First-principles data

Compound & Space group & Functional & Result \\
\hline
CuSe & F-43m & PBE & cell volume 166.2 Å³; number of formula units Z 4 \\
monoclinic MgBiF6 & C2/m & rev-vdW-DF2 & cell volume (16 atoms) 225.6 Å³ \\
orthorhombic TaSn & Cmmm & PBEsol & cell volume (Z = 6) 271.1 Å³; volume per atom 22.59 Å³ \\
VRuGe & Ima2 & PBE & cell volume (Z = 12) 518.8 Å³ \\